crystal; symmetry; system; method; remark; result
SnIn2I4; C2/m; -; GGA-PBEsol; -; lowest q = 0 optical phonon frequency ν_opt (minus sign if imaginary) 30.02 cm^-1
Cu2IrMg; P4/mmm; -; GGA-PBEsol; -; "lowest q = 0 optical phonon frequency ν_opt (minus sign if imaginary) 160.2 cm^-1; phonon resistivity ρph perpendicular to c at T = 300 K 8.143 uOhm cm; c-axis ρe-ph at 300 K 9.957 uOhm cm; EPC constant λ 0.294; electronic MFP λe (T = 300 K) 10.67 nm"
AlGaSrSe4; P4/nbm; -; r2SCAN+D3(BJ); -; "lowest q = 0 optical phonon frequency ν_opt (minus sign if imaginary) 50.25 cm^-1; average electronic part of the relative permittivity 5.476; directionally averaged long-wavelength refractive index 2.340; signed birefringence (nε − nω) 0.247"
Ga5P3Sb2; R3m; at the lattice parameters of In5P3Sb2; GGA-PBEsol; -; lowest q = 0 optical phonon frequency ν_opt (minus sign if imaginary) 37.10 cm^-1
Al2Sc6O; Fm-3m; -; MACE-MPA-0 (machine-learned potential); -; lowest q = 0 optical phonon frequency ν_opt (minus sign if imaginary) 73.58 cm^-1
Al2Mo2C; P63/mmc; -; GGA-PBEsol; -; "lowest q = 0 optical phonon frequency ν_opt (minus sign if imaginary) 24.93 cm^-1; phonon resistivity ρph perpendicular to c at T = 300 K 16.91 uOhm cm; c-axis ρe-ph at 300 K 242.0 uOhm cm; EPC constant λ 0.316; electronic MFP λe (T = 300 K) 7.267 nm"
Ni4Sr3BaSi4; I4mm; +2.25% equibiaxial strain in (100); PET-OMAD-S (machine-learned potential); -; lowest q = 0 optical phonon frequency ν_opt (minus sign if imaginary) 37.29 cm^-1
In2Cd2Zn3S8; F222; -2.4% equibiaxial strain in (001); HSE; -; lowest q = 0 optical phonon frequency ν_opt (minus sign if imaginary) 42.03 cm^-1
TiHf2Se4Te2; C2/m; -; r2SCAN+D3(BJ); -; lowest q = 0 optical phonon frequency ν_opt (minus sign if imaginary) 49.73 cm^-1
TaTi2SiC4; P3m1; -; HSEsol; -; lowest q = 0 optical phonon frequency ν_opt (minus sign if imaginary) 82.31 cm^-1
Y2W; I4/mmm; at 8 GPa; r²SCAN; -; lowest q = 0 optical phonon frequency ν_opt (minus sign if imaginary) 116.2 cm^-1
calcium fluorotitanate; Fm-3m; -; vdW-DF-cx; -; lowest q = 0 optical phonon frequency ν_opt (minus sign if imaginary) -87.69 cm^-1
MgSrO2; P3121; -; r²SCAN; -; "lowest q = 0 optical phonon frequency ν_opt (minus sign if imaginary) 63.76 cm^-1; average electronic part of the relative permittivity 3.128; directionally averaged long-wavelength refractive index 1.769; signed birefringence (nε − nω) 0.010"
hafnium monosulfide; P63/mmc; -; HSEsol; -; lowest q = 0 optical phonon frequency ν_opt (minus sign if imaginary) 130.0 cm^-1
cubic barium silicide; -; -; PBEsol+D3(BJ)-ATM+SOC; -; lowest q = 0 optical phonon frequency ν_opt (minus sign if imaginary) 58.07 cm^-1
InKO2; P63/mmc; +1% equibiaxial strain in (11-20); N12; -; "lowest q = 0 optical phonon frequency ν_opt (minus sign if imaginary) 33.67 cm^-1; average electronic part of the relative permittivity 3.712; directionally averaged long-wavelength refractive index 1.927"
M'-gadolinium orthotantalate; -; +3% [010]/[100] shear strain; r²SCAN; -; lowest q = 0 optical phonon frequency ν_opt (minus sign if imaginary) 105.9 cm^-1
Cu5Rh; Cmmm; +5.4% [100]/[001] shear strain; PET-MAD-S 1.6 (machine-learned potential); -; lowest q = 0 optical phonon frequency ν_opt (minus sign if imaginary) 132.3 cm^-1
HgCs2SiSe4; I-4; -; r²SCAN; -; lowest q = 0 optical phonon frequency ν_opt (minus sign if imaginary) 10.30 cm^-1
rhombohedral tungsten(IV) sulfide; -; +1.2% [11-20]/[1-100] shear strain; r2SCAN+D3(BJ); -; lowest q = 0 optical phonon frequency ν_opt (minus sign if imaginary) 299.0 cm^-1
AlGa6La; P4/mmm; -; PET-MAD-S 1.6 (machine-learned potential); -; lowest q = 0 optical phonon frequency ν_opt (minus sign if imaginary) 10.61 cm^-1
Ag2SrS2; P-3m1; -; GGA-PBEsol; -; lowest q = 0 optical phonon frequency ν_opt (minus sign if imaginary) 64.96 cm^-1
Zr3TiO8; P-43m; -; r²SCAN; -; lowest q = 0 optical phonon frequency ν_opt (minus sign if imaginary) 140.5 cm^-1
2H-WTe2; P63/mmc; -; LDA; -; lowest q = 0 optical phonon frequency ν_opt (minus sign if imaginary) 25.80 cm^-1
AuAg2Ti; I4/mmm; -; HSE; doubtful: it relaxed to a cell whose proportions differ from the given one's by over 8%; lowest q = 0 optical phonon frequency ν_opt (minus sign if imaginary) 87.69 cm^-1
BaCu2O2; I41/amd; -; r²SCAN; -; lowest q = 0 optical phonon frequency ν_opt (minus sign if imaginary) 49.96 cm^-1
bismuth thiobromide; P3m1; -; r2SCAN+D3(BJ); -; lowest q = 0 optical phonon frequency ν_opt (minus sign if imaginary) 72.99 cm^-1
Sn3HfSSe7; P3m1; +2.4% biaxial strain parallel to (0001), zero out-of-plane strain; rVV10; -; lowest q = 0 optical phonon frequency ν_opt (minus sign if imaginary) 12.86 cm^-1
Cd3ZnS2Se2; R3m; -; GGA-PBEsol; -; lowest q = 0 optical phonon frequency ν_opt (minus sign if imaginary) 28.75 cm^-1
CsH2SI; Pmma; on the lattice of RbH2SI; GGA-PBEsol; -; "lowest q = 0 optical phonon frequency ν_opt (minus sign if imaginary) -25.50 cm^-1; average electronic part of the relative permittivity 2.983; directionally averaged long-wavelength refractive index 1.727"
Ga4NAs2Sb; I-42m; at 0.5 GPa; r²SCAN; -; lowest q = 0 optical phonon frequency ν_opt (minus sign if imaginary) 84.97 cm^-1
TaAgSe3; Cmcm; -; PET-OMat-S (machine-learned potential); -; lowest q = 0 optical phonon frequency ν_opt (minus sign if imaginary) 20.66 cm^-1